Simulation summary

MACE-MPA-0 (machine-learned potential) gives Ce1 Na1 Se2 (R-3m, rhombohedral) a conventional cell volume (hexagonal axes) of 338.6 Å³ and a number of atoms in the cell of 12.
DFT-LDA predicts that Ni1 Ru1 (R-3m, rhombohedral) has a unit cell volume (hexagonal axes, Z = 3) of 70.69 Å³.
MS-B86bl predicts that Ga1 Mn1 Sc2 (P4/mmm, tetragonal) has a conventional cell volume of 76.68 Å³ and a number of atoms in the cell of 4.
GFN1-xTB (tight binding) predicts that GaAl6NAs6 (Cm) has a unit cell volume of 563.6 Å³, a number of formula units Z of 2 and a volume per atom of 20.13 Å³.
HSE06 hybrid DFT gives inverse spinel Mg2TiO4 (Imma) a volume of the conventional unit cell of 298.4 Å³ and a number of atoms in the cell of 28.
DFT (PBE) gives Cr1 O4 Ti1 (Cmmm, orthorhombic) a cell volume (Z = 2) of 122.8 Å³ and a volume per atom of 10.24 Å³.
DFT-LDA gives Ba2 Bi1 O6 Os1 (R-3, rhombohedral) a volume of the unit cell (hexagonal axes, 30 atoms) of 447.7 Å³.
PET-OMAD-S (machine-learned potential) gives K2WO4 (C2/m) a cell volume of 509.3 Å³ and a number of atoms in the cell of 28.
OFR2 predicts that PtO (P63mc) has a cell volume of 48.19 Å³ and a number of formula units Z of 2.
SG4 gives BaYZn4 (C2/m) a unit cell volume of 275.1 Å³ and a number of formula units Z of 2.
SevenNet-l3i5 (machine-learned potential) gives Mg1 N2 Si1 (P3m1, trigonal) a cell volume of 44.85 Å³, a number of atoms in the cell of 4 and a volume per atom of 11.21 Å³.
PBEsol+D3(BJ) gives Be1 Hg1 Pb1 Se4 (I-4, tetragonal) a unit cell volume (Z = 2) of 347.9 Å³.
r2SCAN meta-GGA predicts that Ta (Cccm, orthorhombic) has a volume of the conventional unit cell (12 atoms) of 221.3 Å³ and a volume per atom of 18.44 Å³.
DFT (PBEsol) gives Ba2 Ni1 Zn1 (R3m, rhombohedral) a unit-cell volume (hexagonal axes, 12 atoms) of 400.7 Å³.
r2SCAN meta-GGA predicts that Ca2 Na1 O6 Re1 (R-3, rhombohedral) has a conventional cell volume (hexagonal axes) of 382.5 Å³ and a number of formula units Z of 3.
MACE-MPA-0 (machine-learned potential) gives CuPO3 (P42/mnm) a cell volume V (Z = 4) of 295.8 Å³.